ErAs(100) (Fm-3m)/ScAuSn(100) (F-43m) by r²SCAN+rVV10 (remark: this method failed a lab check: work of separation) => work of separation 1.25 J/m2
CaB6O10 in P21/c, at 300 K by r2SCAN meta-GGA => lattice component of thermal conductivity (κl) 2.2 W m⁻¹ K⁻¹, isotopically pure lattice thermal conductivity 2.2 W m⁻¹ K⁻¹, lattice thermal conductivity of a polycrystal with 100 nm grains 1.9 W m⁻¹ K⁻¹, lattice component of thermal diffusivity 1.0 mm²/s, constant-volume heat capacity 2.08 MJ/(m³ K), heat-capacity-weighted anharmonic linewidth-to-frequency ratio in percent 2.1
MgTi4O9 in C2/m by r2SCAN meta-GGA => incompressibility 171 GPa
GaAlP2 in R3m, P_Ga defect, under the most favorable growth conditions for the defect by r²SCAN with HSE06 band edges => formation energy E_f of the defect with charge +2 for a Fermi level at the top of the valence band -0.41 eV, formation energy E_f of the defect with charge +1 for a Fermi level at the top of the valence band 0.72 eV, formation energy E_f of the defect with charge 0 for a Fermi level at the top of the valence band 2.06 eV, formation energy E_f of the defect with charge -1 for a Fermi level at the top of the valence band 4.17 eV, formation energy E_f of the defect with charge -2 for a Fermi level at the top of the valence band 6.69 eV
BeHg2Zn2Se5 in I-4m2 by PET-OMAD-S (machine-learned potential) => shear modulus (VRH average) 23.76 GPa, VRH Young's modulus 62.94 GPa, C11 94.84 GPa, C12 30.74 GPa, C13 50.62 GPa, C33 84.40 GPa
Ni3Ru electrode on amorphous ZrO2 by r²SCAN with HSE06 band edges (remark: a learned potential made the glass; doubtful) => p-type SBH 3.483 eV
LaO2 in Amm2, (010) surface, 5.6 Å film by DFT-LDA (remark: doubtful: it includes the strain energy of another functional's geometry) => surface energy σ 1.31 J/m2
CsRb2TeF in P4/mmm by r²SCAN+rVV10 => in-plane electron effective mass m*ab 0.39 m_0, electron effective mass along the c axis 0.21 m_0
Ti4CoAl3 in Cm, +1% isotropic strain within the (001) plane by SOGGA11 => N(E) within ~0.2 eV of EF 0.957 states/eV per atom
Pb3Sn2SeTe4 in I4mm, at 6 GPa by r2SCAN meta-GGA => unit cell dimension a 4.371 Å, c-axis lattice parameter 30.88 Å, mass density 8.155 g cm⁻³, average nearest-neighbour interatomic distance 3.042 Å, smallest first-neighbour distance of lead 3.013 Å, maximum first-shell bond length around lead 3.204 Å
CoSi contact on ZnO(0001) by r2SCAN meta-GGA => interface energy 2.59 J/m2
CsGaHP3O10 in C2, free holes by HSE06 + SOC (remark: The holes are so heavy that they may hop rather than move in bands, which the calculation assumes) => highest power factor normalised by the relaxation time at 300 K 9.5 ×10¹⁰ W/(m K² s), highest power factor normalised by the relaxation time at 600 K 9.2 ×10¹⁰ W/(m K² s), highest power factor normalised by the relaxation time at 900 K 10 ×10¹⁰ W/(m K² s)
Cs2P3 in Fmmm by HSEsol => total magnetic moment per atom 0.00 μB/atom
C10H22Cl2N2O4 in P-1 by r²SCAN+rVV10 => elastic modulus c11 23.5 GPa, elastic modulus c12 11.9 GPa, elastic modulus c13 13.0 GPa, elastic modulus c22 17.9 GPa, elastic modulus c23 8.8 GPa, elastic modulus c33 22.6 GPa
Hf3Pd in P4/mmm by r2SCAN meta-GGA => imaginary part of the interband dielectric function at 0.5 eV 78, imaginary part of the interband dielectric function at 0.75 eV 53, imaginary part of the interband dielectric function at 1 eV 34, imaginary part of the interband dielectric function at 1.25 eV 27, imaginary part of the interband dielectric function at 1.5 eV 32, imaginary part of the interband dielectric function at 2 eV 26
Zr3N2 in R-3c by r2SCAN meta-GGA (remark: metallic, and in good metals electrons carry most of the heat) => κel at 300 K from the Wiedemann–Franz relation 17 W m⁻¹ K⁻¹, ratio of bulk to shear moduli (K/G) 1.69, longitudinal sound velocity vL 7.30 km/s, transverse sound velocity 4.19 km/s, vm 4.66 km/s, Debye temperature 569 K, minimum lattice thermal conductivity 1.5 W m⁻¹ K⁻¹